TiMnIrSn (#216), at 600 K
functional: DFT-r2SCAN
median mean free path of heat carriers: 11 nm
median group velocity of heat-carrying phonons: 2.4 km/s
median lifetime of heat-carrying phonons: 4.0 ps